{"formula": "Mg2Au3Zn4", "sg": "C2/m, no. 12", "xc": "DFT-r2SCAN", "reflectance (450 nm) [%]": 71, "reflectance (550 nm) [%]": 75, "reflectance (633 nm) [%]": 75, "reflectance (650 nm) [%]": 75}
{"formula": "MgNi5Al4", "sg": "P4/mmm, no. 123", "xc": "DFT-r2SCAN", "reflectance (450 nm) [%]": 49, "reflectance (550 nm) [%]": 39, "reflectance (633 nm) [%]": 42, "reflectance (650 nm) [%]": 45}
{"formula": "Sr2Al2Si3", "sg": "C2/m, no. 12", "xc": "DFT-r2SCAN", "reflectance (450 nm) [%]": 44, "reflectance (550 nm) [%]": 43, "reflectance (633 nm) [%]": 41, "reflectance (650 nm) [%]": 41}
{"formula": "BaPtBi3", "sg": "Pmn21", "xc": "r²SCAN+rVV10", "reflectance (450 nm) [%]": 51, "reflectance (550 nm) [%]": 51, "reflectance (633 nm) [%]": 51, "reflectance (650 nm) [%]": 51}
{"formula": "V4AlSnC2", "sg": "P-6m2, no. 187", "xc": "DFT-r2SCAN", "reflectance (450 nm) [%]": 47, "reflectance (550 nm) [%]": 51, "reflectance (633 nm) [%]": 53, "reflectance (650 nm) [%]": 53}
{"formula": "TiNiGe2", "sg": "P4/nmm", "xc": "DFT-r2SCAN", "reflectance (450 nm) [%]": 53, "reflectance (550 nm) [%]": 57, "reflectance (633 nm) [%]": 53, "reflectance (650 nm) [%]": 53}
{"formula": "ZnGa8Al2", "sg": "P4/mmm, no. 123", "xc": "DFT-r2SCAN", "reflectance (450 nm) [%]": 93, "reflectance (550 nm) [%]": 93, "reflectance (633 nm) [%]": 93, "reflectance (650 nm) [%]": 93}
{"formula": "La5ZnTe4", "sg": "I4/m, no. 87", "xc": "r²SCAN+rVV10", "reflectance (450 nm) [%]": 21, "reflectance (550 nm) [%]": 21, "reflectance (633 nm) [%]": 35, "reflectance (650 nm) [%]": 37}
{"formula": "CaZnAl", "sg": "Imm2, no. 44", "xc": "DFT-r2SCAN", "reflectance (450 nm) [%]": 58, "reflectance (550 nm) [%]": 62, "reflectance (633 nm) [%]": 64, "reflectance (650 nm) [%]": 63}
{"formula": "Y2Au2Sn", "sg": "P4/mbm, no. 127", "xc": "DFT-r2SCAN", "reflectance (450 nm) [%]": 55, "reflectance (550 nm) [%]": 61, "reflectance (633 nm) [%]": 62, "reflectance (650 nm) [%]": 61}
{"formula": "ZrB12", "sg": "Fm-3m", "xc": "DFT-r2SCAN", "reflectance (450 nm) [%]": 32, "reflectance (550 nm) [%]": 23, "reflectance (633 nm) [%]": 27, "reflectance (650 nm) [%]": 37}
{"formula": "YSb2", "sg": "Cmce, no. 64", "xc": "r²SCAN+rVV10", "reflectance (450 nm) [%]": 43, "reflectance (550 nm) [%]": 44, "reflectance (633 nm) [%]": 48, "reflectance (650 nm) [%]": 49}